[G₀W₀@r2SCAN] LiMg2Bi2 (P-3m1): G0W0 electron lifetime at 2 eV = 22.8 fs, inelastic mean free path of electrons at 2 eV from one-shot GW = 11.0 nm, inelastic mean free path of electrons at 5 eV from one-shot GW = 1.7 nm, τh at 2 eV (G₀W₀) = 1.5 fs, inelastic scattering length of holes at 2 eV in the G0W0 approximation = 1.0 nm
[G₀W₀@r2SCAN] BaIn (Cmcm), start: r²SCAN: G0W0 electron lifetime at 2 eV = 3.28 fs, inelastic mean free path of electrons at 2 eV from one-shot GW = 1.7 nm, τh at 2 eV (G₀W₀) = 1.3 fs, inelastic scattering length of holes at 2 eV in the G0W0 approximation = 0.6 nm, inelastic mean free path of electrons at 5 eV from one-shot GW = 0.6 nm
[G₀W₀@r2SCAN] PdAu4In2 (I4/mmm), start: r²SCAN: G0W0 electron lifetime at 2 eV = 14.4 fs, inelastic mean free path of electrons at 2 eV from one-shot GW = 14.8 nm, τh at 2 eV (G₀W₀) = 17.4 fs, inelastic scattering length of holes at 2 eV in the G0W0 approximation = 6.7 nm, inelastic mean free path of electrons at 5 eV from one-shot GW = 3.9 nm
[G₀W₀@r2SCAN] Cu2HgZn2 (I4/mmm): G0W0 electron lifetime at 2 eV = 21.7 fs, inelastic mean free path of electrons at 2 eV from one-shot GW = 26.8 nm, inelastic mean free path of electrons at 5 eV from one-shot GW = 5.3 nm, τh at 2 eV (G₀W₀) = 20.6 fs, inelastic scattering length of holes at 2 eV in the G0W0 approximation = 15.6 nm